DFT results

formula	space group	case	functional	isomer shift against CaSnO3 or SnO2 (Sn) [mm/s]	quadrupole splitting (Sn) [mm/s]	field gradient Vzz (Sn) [×10²¹ V/m²]	field gradient's asymmetry (Sn)
SnPt6La2B	R-3m, #166	119Sn Mössbauer parameters	r2SCAN meta-GGA	1.38	0.89	-10.8	0.00
Sn2ScKCl8	P-1, #2	119Sn Mössbauer parameters	r²SCAN+rVV10	3.98	1.21	-14.3	0.33
Sn2ZnLa5	I4/mcm, #140	119Sn Mössbauer parameters	r2SCAN meta-GGA	1.95	0.96	10.0	0.99
SnIn2Au2Ag7	Imm2, #44	119Sn Mössbauer parameters	r2SCAN meta-GGA	1.90	0.26	-3.03	0.54